First-principles data

Q: What does r2SCAN+U give for triclinic Nb1 O6 V2 (P1, no. 1)?
A: The unit cell volume is 103.0 Å³, the number of atoms in the cell is 9 and the volume per atom is 11.45 Å³.

Q: What does PBE give for orthorhombic Se5 Th2 (Pbcn, no. 60)?
A: The unit cell volume is 692.7 Å³ and the number of formula units Z is 4.

Task: estimate the PBEsol result for monoclinic Au4 In1 Sb1 (C2, no. 5).
Answer: unit cell volume 246.1 Å³ and number of atoms in the cell 12

Task: estimate the PBE result for trigonal Ge1 Pb3 Sn2 (P3m1, no. 156).
Answer: conventional cell volume 225.7 Å³, number of formula units Z 1 and volume per atom 37.61 Å³

Task: estimate the PBEsol result for La2Ta2O9 (C2/m).
Answer: cell volume 381.2 Å³ and number of atoms in the cell 26

Task: estimate the r2SCAN+rVV10 result for Rb2ScGaBr6 (R-3).
Answer: conventional cell volume (hexagonal axes) 1004 Å³ and number of formula units Z 3

Q: What does r2SCAN give for calcite-type CdCO₃?
A: The volume of the unit cell (hexagonal axes) is 344.7 Å³ and the number of formula units Z is 6.

Task: estimate the r2SCAN+SOC result for trigonal Ag2 Rh3 Sb1 (P3̄m1, no. 164).
Answer: unit cell volume 94.76 Å³, number of formula units Z 1 and volume per atom 15.79 Å³

Q: What does PBEsol give for hexagonal Ta1 V5 (P6̄2m, no. 189)?
A: The conventional cell volume (6 atoms) is 84.98 Å³.

Q: What does PET-OMAD-S (machine-learned potential) give for YScInN3 (P3m1)?
A: The unit-cell volume is 75.80 Å³ and the number of atoms in the cell is 6.

Q: What does vdW-DF-cx give for monoclinic Ag1 Au1 Br2 (C2/m, no. 12)?
A: The unit cell volume (Z = 2) is 214.8 Å³.

Task: estimate the r2SCAN+U result for monoclinic Br5 Mn3 (Pm, no. 6).
Answer: conventional cell volume (Z = 2) 447.8 Å³

Task: estimate the HSE12s result for orthorhombic C3 Hf1 Nb1 Ti1 (Imm2, no. 44).
Answer: cell volume V 133.5 Å³, number of atoms in the cell 12 and volume per atom 11.12 Å³

Task: estimate the MACE-MPA-0 (machine-learned potential) result for orthorhombic Cs3 H4 Pd2 Rb1 (Amm2, no. 38).
Answer: cell volume 536.7 Å³, number of formula units Z 2 and volume per atom 26.84 Å³

Q: What does r2SCAN give for orthorhombic Al2 W1 Zn1 (Fmmm, no. 69)?
A: The unit cell volume (Z = 4) is 233.4 Å³.

Q: What does SCAN+rVV10 give for tetragonal Nb1 S1 (I4₁md, no. 109)?
A: The cell volume is 123.4 Å³, the number of formula units Z is 4 and the volume per atom is 15.42 Å³.

Q: What does PET-OMAD-S+D3(BJ) (machine-learned potential) give for rhombohedral Br2 S1 Sr2 (R3̄m, no. 166)?
A: The volume of the unit cell (hexagonal axes, Z = 3) is 451.4 Å³.

Task: estimate the SevenNet-l3i5 (machine-learned potential) result for trigonal P6 Re2 V3 W1 (P3̄1m, no. 162).
Answer: cell volume V (12 atoms) 161.2 Å³

Task: estimate the HSE06 result for wolframite-type ScTaO4 (P2/c).
Answer: cell volume 139.4 Å³ and number of formula units Z 2

Task: estimate the optB88-vdW result for orthorhombic SnSe (Pnma, no. 62).
Answer: volume of the unit cell (Z = 4) 224.9 Å³

Q: What does RPBE give for body-centered cubic Na?
A: The unit-cell volume (2 atoms) is 78.86 Å³.

Task: estimate the HSE06 result for tetragonal Au1 Ni2 Y3 (P4/mmm, no. 123).
Answer: unit cell volume 123.5 Å³, number of formula units Z 1 and volume per atom 20.58 Å³

Q: What does r2SCAN-L give for trigonal Pb2 Se2 Te1 Zn1 (P3̄m1, no. 164)?
A: The unit cell volume is 164.9 Å³ and the number of atoms in the cell is 6.

Task: estimate the PBE result for hexagonal Ag1 In1 Ni1 (P6₃/mmc, no. 194).
Answer: volume of the conventional unit cell 102.2 Å³ and number of atoms in the cell 6